Calculated properties

crystal & symmetry & case & functional & remark & result \\
\hline
C$_2$H$_4$CuN$_8$O$_2$ & P-1 & - & r2SCAN+rVV10 & - & hole mass (at 8° from [101]) 3.6 m_e; hole mass (at 7° from [10−1]) 25 m_e \\
Hg4NiF10 & C2/m & - & r2SCAN+U & - & mean spins with what they induce (Ni) 2 μB \\
BaP8 & P-1 & - & r²SCAN & - & elastic constant (C44) 37.5 GPa; elastic constant (C55) 24.5 GPa; elastic constant (C66) 29.7 GPa; elastic constant (C14) -3.2 GPa; elastic constant (C15) -2.0 GPa; elastic constant (C16) 2.8 GPa \\
CaPdP$_2$O$_7$ & Imma & - & r2SCAN + spin-orbit coupling & The undoped crystal's own electrons and holes change the coefficient by 10 μV/K or more up to 10¹⁸ per cm³ at 600 K and up to 10¹⁹ at 900 K, and the second set's often at heavier doping and lower temperature too. Those values hang on the gap, and on giving electrons and holes the same relaxation time. r2SCAN usually makes a gap too narrow. HSE06 gives these bands a gap of 2.38 eV & undoped Seebeck coefficient (600 K) 572 μV/K; undoped Seebeck coefficient (900 K) 430 μV/K \\
glassy Hf$_{0.87}$Zr$_{0.13}$O$_{1.83}$N$_{0.12}$ & - & - & r2SCAN+rVV10 & a learned potential made the glass & electronic dielectric constant 4.57; static dielectric constant 21.5 \\
Fm-3m Pt(100) on Pm-3m Sc3InN(100) & - & - & r2SCAN+rVV10 & - & work of separation 5.05 J/m²; shortest distance across 2.15 Å; contact potential 2.44 eV \\
MgZn$_5$O$_6$ & P3m1 & - & r²SCAN & - & lowest optical phonon at the zone centre (negative if imaginary) 53.46 cm⁻¹; mean lattice thermal conductivity at 300 K 32.85 W/(m K); lattice thermal conductivity across the c axis at 300 K 37.90 W/(m K); mean lattice thermal conductivity at 300 K with a single isotope of each element 35.77 W/(m K) \\
wurtzite-stannite Ag$_2$HgSnSe$_4$ & - & +2% uniaxial strain along [001] & SOGGA & - & energy relative to the unstrained cell 1.916 meV/atom; uniaxial stress, positive in tension 1.154 GPa \\
ordered MgTe$_{0.75}$S$_{0.25}$ & I-42m & - & HSE06+D3 & - & calculated band gap 3.1 eV \\
Ba$_6$RhN$_2$ & C2/m & - & r2SCAN+rVV10 & - & plasma frequency 1.61 eV; rms Fermi velocity 3.13 ×10⁵ m/s; resistivity times mean free path 63.0 ×10⁻¹⁶ Ω m²; lowest plasma frequency 1.13 eV; highest plasma frequency 2.08 eV; resistivity times mean free path along best axis 39.1 ×10⁻¹⁶ Ω m² \\
Fe2PdNi & I4/mmm & - & r²SCAN & - & net magnetic moment 1.7 μB/atom \\
KCr$_2$O$_4$ & P2/m & - & r2SCAN+U & - & electrons per atom (filled shells, K 3p) 5.9; band centre from the Fermi level (filled shells, K 3p) -13.01 eV; electrons per atom (filled shells, Cr 3d) 4.0; band centre from the Fermi level (filled shells, Cr 3d) -2.70 eV; electrons per atom (filled shells, O 2p) 5.0; band centre from the Fermi level (filled shells, O 2p) -3.41 eV \\
L10 NiCu & P4/mmm & - & r²SCAN & - & mean field temperature 112 K; Curie Weiss temperature 112 K; magnon bandwidth 432 meV \\
LaCuPO & P4/nmm & - & r²SCAN & - & volume 17 Å³/atom \\
Na3Cu2FeO6 & C2/m & - & r2SCAN+U & - & energy above competing phases 31 meV/atom \\
ScTiCu$_4$Al$_2$ & I4$_1$/amd & - & r²SCAN & - & states at the Fermi level 0.27 per eV per atom \\
Mg$_2$HfRh$_3$ & P4/mmm & - & r²SCAN & - & states at Fermi level with spin-orbit coupling 0.30 per eV per atom; cohesive energy with spin-orbit coupling 4.97 eV/atom \\
Ba$_2$GeS$_5$ & Cm & - & r2SCAN+rVV10 and r2SCAN & - & elastic constant (C44) 10.2 GPa; elastic constant (C55) 11.6 GPa; elastic constant (C66) 14.0 GPa; elastic constant (C15) -2.3 GPa; elastic constant (C25) -1.5 GPa; elastic constant (C35) 10.1 GPa \\
glassy HfO$_2$–La$_2$O$_3$–TiO$_2$ (71.8 mol% HfO$_2$, 10.5 mol% La$_2$O$_3$, 17.7 mol% TiO$_2$) & - & - & r2SCAN+rVV10 & a learned potential made the glass; this method failed its lab check; its conductivities tend to be low & Allen-Feldman thermal conductivity (100 K) 0.403 W/(m K); Allen-Feldman thermal conductivity (150 K) 0.558 W/(m K); Allen-Feldman thermal conductivity (200 K) 0.676 W/(m K); Allen-Feldman thermal conductivity (250 K) 0.761 W/(m K); Allen-Feldman thermal conductivity (400 K) 0.898 W/(m K); Allen-Feldman thermal conductivity (500 K) 0.940 W/(m K) \\
Pb$_2$ZrNbO$_6$ & R3m & - & PBEsol & - & formation energy -2.3 eV/atom \\
Mn3GaC2 & P63/mmc & - & r²SCAN & - & colour CIELAB (L*) 78; colour CIELAB (a*) 1; colour CIELAB (b*) 1; colour CIELAB (C*) 2 \\
BaSr3O4 & Pm-3m & - & r2SCAN+rVV10 & - & formation energy -2.9 eV/atom \\
B32 LiIn & - & - & r²SCAN & - & longitudinal speed of sound 3.56 km/s; transverse speed of sound 1.99 km/s; Debye temperature 231 K \\
orthorhombic NdCoO$_3$ & Pnma & at 300 K & r2SCAN+U & - & lattice thermal conductivity 6.5 W/(m K); isotopically pure lattice thermal conductivity 6.6 W/(m K); lattice thermal conductivity in 100 nm grains 4.0 W/(m K); lattice thermal diffusivity 2.2 mm²/s; isochoric heat capacity 2.96 MJ/(m³ K); heat capacity weighted anharmonic linewidth percent of frequency 2.1 \\
NaCuSb$_2$ & Pna2$_1$ & temperature: 300 & r²SCAN & - & lattice thermal conductivity along c at 300 K by the Boltzmann equation in r2SCAN 1.21 W/(m K) \\
Na$_2$LaInF$_8$ & Pmmm & - & r2SCAN shifted to the HSE06 gap & - & refractive index at long wavelengths 1.49; electronic permittivity 2.22; refractive index at 589 nm 1.50; birefringence at long wavelengths 0.017; birefringence at 589 nm 0.018; Abbe number 79 \\
ordered Hf$_{0.8}$Zr$_{0.2}$N & R3m & - & linear response in PBEsol & - & electron-phonon coupling λ 0.80 \\
Ba2Pd4ZnSn3 & P-4m2 & - & r²SCAN & - & states at the Fermi level 0.53 per eV per atom \\
ZrF4 & P21/c & - & r²SCAN & - & rms displacement at 298 K (Zr, a) 0.063 Å; rms displacement at 298 K (Zr, b) 0.062 Å; rms displacement at 298 K (Zr, c) 0.060 Å; rms displacement at 298 K (F, a) 0.099 Å; rms displacement at 298 K (F, b) 0.098 Å; rms displacement at 298 K (F, c) 0.094 Å \\
TbIrSi$_3$ & I4mm & (101) facet, top layer Tb, then Si & r²SCAN & - & work function 2.7 eV \\
Hf4AlAs & I422 & - & r²SCAN & - & volume 19 Å³/atom \\
β-VO(SO$_4$) & - & at 600 K & r2SCAN+U & - & isochoric heat capacity 3.01 MJ/(m³ K) \\